We ran PET-OMAD-S (machine-learned potential) on β-HgS and found that its unit cell volume (8 atoms) is 202.6 Å³.
We ran DFT-PBE on tetragonal PVO4 (space group No. 82) and found that its unit cell volume is 209.1 Å³ and its number of formula units Z is 2.
When monoclinic Cs4ZnGa2SnTe8 (space group No. 9) is calculated with DFT (r2SCAN), the unit cell volume is 2639 Å³, the number of formula units Z is 4 and the volume per atom is 41.24 Å³.
We ran r2SCAN+rVV10 on monoclinic Tl3Pu2HfS6 (space group No. 12) and found that its unit cell volume (24 atoms) is 610.3 Å³.
When LaYTe6 (space group Amm2) is calculated with DFT (LDA), the unit cell volume (Z = 2) is 480.2 Å³ and the volume per atom is 30.01 Å³.
We ran DFT (r2SCAN) on monoclinic Cu2Si4O9 (space group No. 5) and found that its unit cell volume (Z = 2) is 464.4 Å³.
We ran r2SCAN+rVV10 on tetragonal WSCl4 (space group No. 87) and found that its unit cell volume is 291.8 Å³ and its number of atoms in the cell is 12.
When trigonal In2Au2Sn (space group No. 164) is calculated with DFT-PBEsol, the unit cell volume (Z = 1) is 116.0 Å³.
We ran DFT-PBE on vacancy-ordered double perovskite Cs2SnI6 and found that its unit cell volume is 1749 Å³ and its number of formula units Z is 4.
We ran PET-OMat-S+D3(BJ) (machine-learned potential) on tetragonal MgB2H8 (space group No. 102) and found that its unit cell volume is 181.4 Å³ and its number of atoms in the cell is 22.
When tetragonal SnCuO2 (space group No. 99) is calculated with PBE+D3(BJ), the unit cell volume is 61.20 Å³ and the number of atoms in the cell is 4.
When 2H-TaS2 is calculated with r2SCAN+D3(BJ)-ATM, the unit cell volume (Z = 2) is 116.9 Å³ and the volume per atom is 19.49 Å³.
When BeTlAlSe4 (space group I-4) is calculated with DFT (r2SCAN), the unit cell volume (Z = 2) is 347.6 Å³.
We ran DFT (r2SCAN) on Y4AlTe (space group Pnma) and found that its unit cell volume is 701.5 Å³ and its number of atoms in the cell is 24.
When monoclinic Mn5Co3Ni6 (space group No. 8) is calculated with PET-OMat-S (machine-learned potential), the unit cell volume is 303.2 Å³ and the number of atoms in the cell is 28.
When tetragonal beta-Bi2O3 is calculated with DFT (r2SCAN), the unit cell volume is 347.4 Å³, the number of formula units Z is 4 and the volume per atom is 17.37 Å³.
When tetragonal CuHg2BSe4 (space group No. 82) is calculated with SOGGA11-X, the unit cell volume (Z = 2) is 368.7 Å³.
When trigonal Ti2Mn4Al3 (space group No. 164) is calculated with DFT (r2SCAN), the unit cell volume is 128.1 Å³ and the number of formula units Z is 1.
When cubic CaPb3Te4 (space group No. 221) is calculated with PET-OMAD-S (machine-learned potential), the unit cell volume is 264.1 Å³, the number of atoms in the cell is 8 and the volume per atom is 33.01 Å³.
We ran DFT-PBE on PbAl2ZrO6 (space group P4/mmm) and found that its unit cell volume is 104.1 Å³, its number of formula units Z is 1 and its volume per atom is 10.41 Å³.
We ran DFT-PBE on tetragonal BiMgO2I (space group No. 99) and found that its unit cell volume (5 atoms) is 107.8 Å³.
When rhombohedral Ba2Zr7O16 (space group No. 148) is calculated with hybrid DFT (HSE06), the unit cell volume (hexagonal axes) is 978.8 Å³ and the number of formula units Z is 3.
We ran DFT (r2SCAN) on monoclinic GeSiO4 (space group No. 9) and found that its unit cell volume is 351.0 Å³ and its number of atoms in the cell is 24.
When RhCo7 (space group Fm-3m) is calculated with PET-OMat-S (machine-learned potential), the unit cell volume is 365.4 Å³, the number of atoms in the cell is 32 and the volume per atom is 11.42 Å³.
We ran DFT (LDA) on cubic AuGe2 (space group No. 225) and found that its unit cell volume (12 atoms) is 237.0 Å³.
When HgCdSeTe (space group P-4m2) is calculated with DFT (LDA), the unit cell volume is 241.2 Å³, the number of formula units Z is 2 and the volume per atom is 30.15 Å³.
We ran PET-OMat-S (machine-learned potential) on hexagonal MgGa2 (space group No. 191) and found that its unit cell volume (Z = 1) is 57.01 Å³.
When Hf2ZrWN6 (space group Pmm2) is calculated with DFT (r2SCAN), the unit cell volume is 109.6 Å³ and the number of atoms in the cell is 10.
When tetragonal FeGaAl (space group No. 107) is calculated with DFT (r2SCAN), the unit cell volume is 77.52 Å³ and the number of atoms in the cell is 6.
When tetragonal Au2AgPdIn2 (space group No. 115) is calculated with r2SCAN+rVV10, the unit cell volume (Z = 1) is 125.3 Å³.
When cubic Fe3Li (space group No. 221) is calculated with DFT (LDA), the unit cell volume is 40.49 Å³, the number of formula units Z is 1 and the volume per atom is 10.12 Å³.
When Rb2Hg3Sn2F12 (space group R-3) is calculated with r2SCAN+rVV10, the unit cell volume (hexagonal axes, 57 atoms) is 986.1 Å³.